Computed values

We ran r²SCAN on tetragonal Zn2BaSbAs in P4/nmm, no. 129 and found that its unit-cell volume (10 atoms) is 244.2 Å³.
We ran r²SCAN on tetragonal Al4Rh3Ni in I4/mmm, no. 139 and found that its volume of the unit cell is 206.6 Å³ and its number of formula units Z is 2.
We ran PET-OMat-S (machine-learned potential) on rhombohedral NbHfCN in R3m, no. 160 and found that its conventional cell volume (hexagonal axes, 12 atoms) is 140.0 Å³.
We ran PET-OMat-S (machine-learned potential) on monoclinic AgKCl3 in C2/c, no. 15 (remark: doubtful: it relaxed to a cell whose proportions differ from the given one's by over 8%) and found that its volume of the conventional unit cell is 621.2 Å³ and its number of formula units Z is 4.
We ran SCAN+rVV10 on rhombohedral ScBr3 in R-3, no. 148 and found that its volume of the unit cell (hexagonal axes) is 716.2 Å³ and its number of formula units Z is 6.
We ran HSE06 on BaSrF2 in C2/m and found that its cell volume V is 229.3 Å³, its number of formula units Z is 2 and its volume per atom is 28.67 Å³.
When ErPO4 in I41/amd is calculated with BEEF-vdW, the unit cell volume is 289.7 Å³ and the number of atoms in the cell is 24.
We ran r2SCAN+rVV10 on monoclinic HfAg2Te3 in C2/m, no. 12 and found that its unit cell volume (24 atoms) is 660.2 Å³ and its volume per atom is 27.51 Å³.
When MoGeSi in F222 is calculated with TM, the cell volume V (24 atoms) is 336.9 Å³.
We ran r²SCAN on Hf6PtCd in F4132 and found that its volume of the unit cell (64 atoms) is 1306 Å³.
We ran PBE on LiZnPO4 in Cc and found that its unit cell volume is 2802 Å³, its number of formula units Z is 32 and its volume per atom is 12.51 Å³.
We ran r²SCAN on trigonal MgBaAsH in P3m1, no. 156 and found that its volume of the unit cell is 90.04 Å³ and its number of formula units Z is 1.